DFT results

Q: What does r²SCAN+rVV10 give for 1T-zirconium ditelluride in P-3m1?
A: The unscreened intraband plasma energy is 1.66 eV, the lowest unscreened intraband plasma energy over electric-field directions is 1.09 eV, the ħω of the lowest plasmon is 17.05 eV, the Q_LSP (−ε′/ε″) at 633 nm is 0.25, the total solar absorptance of an opaque surface is 57 % and the fraction of daylight transmitted by a 10-nm-thick film is 57 %.

Task: estimate the r2SCAN result for CuGaSn in R-3m.
Answer: unscreened intraband plasma energy 7.86 eV, lowest unscreened intraband plasma energy over electric-field directions 7.76 eV, ħω of the lowest plasmon 14.28 eV, Q_LSP (−ε′/ε″) at 633 nm 0.89, total solar absorptance of an opaque surface 23 % and fraction of daylight transmitted by a 10-nm-thick film 11 %

Q: What does r2SCAN give for SrPt5Si3 in Cmcm?
A: The unscreened intraband plasma energy is 3.29 eV, the lowest unscreened intraband plasma energy over electric-field directions is 2.58 eV, the ħω of the lowest plasmon is 16.75 eV, the total solar absorptance of an opaque surface is 47 %, the fraction of daylight transmitted by a 10-nm-thick film is 28 % and the hyperbolic bandwidth is 0.00 eV.

Q: What does r2SCAN give for Ca2Au2Zn3 in C2/m?
A: The unscreened intraband plasma energy is 5.07 eV, the lowest unscreened intraband plasma energy over electric-field directions is 3.52 eV, the ħω of the lowest plasmon is 10.80 eV, the Q_LSP (−ε′/ε″) at 633 nm is 0.87, the total solar absorptance of an opaque surface is 27 % and the fraction of daylight transmitted by a 10-nm-thick film is 31 %.

Task: estimate the r2SCAN result for SrRh2H7 in Cmmm.
Answer: unscreened intraband plasma energy 4.65 eV, lowest unscreened intraband plasma energy over electric-field directions 1.00 eV, ħω of the lowest plasmon 3.84 eV, transparency window width above the plasmon energy 0.00 eV and total solar absorptance of an opaque surface 47 %

Task: estimate the r2SCAN result for ScMgCo4B4 in P4/mmm.
Answer: unscreened intraband plasma energy 3.57 eV, ħω of the lowest plasmon 20.14 eV, total solar absorptance of an opaque surface 44 %, fraction of daylight transmitted by a 10-nm-thick film 24 %, hyperbolic bandwidth 0.00 eV and mean imaginary dielectric constant ε₂ due to interband transitions at wavelengths of 800 to 2500 nm 34

Task: estimate the r2SCAN result for SrCu2 in P6/mmm.
Answer: unscreened intraband plasma energy 5.25 eV, lowest unscreened intraband plasma energy over electric-field directions 4.33 eV, ħω of the lowest plasmon 6.97 eV, Q_LSP (−ε′/ε″) at 633 nm 0.48, total solar absorptance of an opaque surface 39 % and fraction of daylight transmitted by a 10-nm-thick film 37 %

Q: What does r2SCAN give for ordered Mg0.25Zn0.75Ni in P4/mmm?
A: The unscreened intraband plasma energy is 5.40 eV, the lowest unscreened intraband plasma energy over electric-field directions is 4.66 eV, the ħω of the lowest plasmon is 13.09 eV, the Q_LSP (−ε′/ε″) at 633 nm is 0.60, the total solar absorptance of an opaque surface is 37 % and the fraction of daylight transmitted by a 10-nm-thick film is 36 %.

Q: What does r2SCAN give for MgRuRh6 in P4/mmm?
A: The unscreened intraband plasma energy is 5.77 eV, the lowest unscreened intraband plasma energy over electric-field directions is 4.36 eV, the ħω of the lowest plasmon is 8.54 eV, the Q_LSP (−ε′/ε″) at 633 nm is 0.83, the total solar absorptance of an opaque surface is 22 % and the fraction of daylight transmitted by a 10-nm-thick film is 10 %.

Q: What does r2SCAN give for Fe2CoAl in Immm?
A: The unscreened intraband plasma energy is 6.01 eV, the lowest unscreened intraband plasma energy over electric-field directions is 5.62 eV, the ħω of the lowest plasmon is 17.75 eV, the Q_LSP (−ε′/ε″) at 633 nm is 0.03, the total solar absorptance of an opaque surface is 39 % and the fraction of daylight transmitted by a 10-nm-thick film is 28 %.

Task: estimate the r2SCAN result for Pd5Ag4Au in P4/mmm.
Answer: unscreened intraband plasma energy 6.71 eV, lowest unscreened intraband plasma energy over electric-field directions 6.10 eV, ħω of the lowest plasmon 22.43 eV, Q_LSP (−ε′/ε″) at 633 nm 0.45, total solar absorptance of an opaque surface 35 % and fraction of daylight transmitted by a 10-nm-thick film 32 %

Task: estimate the r2SCAN result for Ti2MnIr in P4/mmm.
Answer: unscreened intraband plasma energy 2.77 eV, lowest unscreened intraband plasma energy over electric-field directions 2.54 eV, ħω of the lowest plasmon 13.21 eV, total solar absorptance of an opaque surface 42 %, fraction of daylight transmitted by a 10-nm-thick film 11 % and hyperbolic bandwidth 0.00 eV

Q: What does r2SCAN give for Ca6MgAl in I4/mmm?
A: The unscreened intraband plasma energy is 3.65 eV, the lowest unscreened intraband plasma energy over electric-field directions is 3.30 eV, the ħω of the lowest plasmon is 4.79 eV, the transparency window width above the plasmon energy is 0.00 eV, the Q_LSP (−ε′/ε″) at 633 nm is 1.6 and the total solar absorptance of an opaque surface is 31 %.

Q: What does r2SCAN give for La2Pd3InAl4 in P-4m2?
A: The unscreened intraband plasma energy is 3.93 eV, the lowest unscreened intraband plasma energy over electric-field directions is 2.53 eV, the ħω of the lowest plasmon is 12.95 eV, the Q_LSP (−ε′/ε″) at 633 nm is 0.16, the total solar absorptance of an opaque surface is 40 % and the fraction of daylight transmitted by a 10-nm-thick film is 29 %.

Q: What does r2SCAN give for Cu5ZnGa2 in P4/mmm?
A: The unscreened intraband plasma energy is 8.78 eV, the ħω of the lowest plasmon is 14.29 eV, the Q_LSP (−ε′/ε″) at 633 nm is 0.37, the total solar absorptance of an opaque surface is 25 %, the fraction of daylight transmitted by a 10-nm-thick film is 34 % and the hyperbolic bandwidth is 0.00 eV.

Task: estimate the r2SCAN result for MoNi5Zn4 in P4/mmm.
Answer: unscreened intraband plasma energy 4.96 eV, lowest unscreened intraband plasma energy over electric-field directions 4.87 eV, ħω of the lowest plasmon 13.75 eV, Q_LSP (−ε′/ε″) at 633 nm 0.37, total solar absorptance of an opaque surface 36 % and fraction of daylight transmitted by a 10-nm-thick film 26 %